Computed values

La3Y2 (R-3m) | r2SCAN | μ_0M_s: 0.047 T | DOS spin polarization at EF: 8 %
barium aluminum antimonide Ba2AlSb2 (Ibam, orthorhombic) | r2SCAN+rVV10 | calculated band-gap energy: 0.00 eV
Ta4NbW5 (P4/mmm) | r2SCAN | Bader volume averaged over Ta sites: 14.7 Å^3 | Bader volume averaged over Nb sites: 14.2 Å^3 | Bader volume averaged over W sites: 19.0 Å^3
Fe3Sn2S2 (R-3m) | r2SCAN | calculated band-gap energy: 0.00 eV
non-crystalline Si–Ge–P–B–O (18.6 at.% Si, 8.6 at.% Ge, 3.3 at.% P, 2.7 at.% B and 66.8 at.% O) | r2SCAN with HSE06's shift (remark: a learned potential made the glass) | calculated Tauc-plot optical bandgap: 6.299 eV | optical constant n at 633 nm: 1.520
Ni-Cu-Al compound Ni6Cu5Al (Immm, orthorhombic), +1% uniaxial strain along [010] | PET-OMat-S (machine-learned potential) | atomic volume: 11.3 Å3/atom
BiAlO2S (P4mm, tetragonal) | r2SCAN | formation energy per atom: -1.82 eV atom⁻¹
neodymium osmium germanide Nd3Os4Ge13 (Pm-3n, cubic), (110)-oriented surface | r2SCAN | work function φ: 4.22 eV
copper oxide Cu8O7 (I-4m2, tetragonal) | r2SCAN | pressure dependence ∂νi/∂P of the highest-frequency vibration: 5.7 cm-1/GPa | mode gamma of the highest-energy phonon: 1.06 | minimum mode Grüneisen parameter for frequencies at or above 50 cm-1: -0.5 | B: 126 GPa
(010) orthorhombic magnesium tin nitride surface, outermost layer MgSnN2, subsurface MgSnN2, pattern: 1 of 2 that end so | r2SCAN | filled surface-state position with respect to the VB maximum: 0.28 eV | directionally averaged tensile surface stress: -0.5 N/m
CsScSiS4 (P21/m, monoclinic) | r2SCAN+rVV10 | mh* along b: 0.46 mₑ | effective hole mass parallel to a: 9.7 mₑ
magnesium cadmium telluride MgCdTe2 (C2/m, monoclinic) | AM05 | electronic density of states near the Fermi level (within about 0.4 eV): 0.344 states/eV per atom
Ca-Au-Bi compound Ca5Au4Bi (P4/mmm, tetragonal) | r2SCAN | DOS at the Fermi level: 0.57 per eV per atom
TaSiN3 (P21/c, monoclinic) | r2SCAN | density ρ: 7.09 g/cm³ | signed distance to the hull of all other phases (positive above): 47 meV/atom | atomization energy per atom: 6.63 eV atom⁻¹
pyrochlore La2Hf2O7 (Fd-3m), gap: HSE06, wavelength: 589, thickness: 500 | r2SCAN with independent particles and HSE06's gap, at long wavelengths | long-wavelength refractive index (IPA): 2.00 | IPA birefringence Δn(0) in the static limit: 0.000
LiNiUS3 (P21/m) | r2SCAN | Fermi-level DOS including spin-orbit effects: 0.33 per eV per atom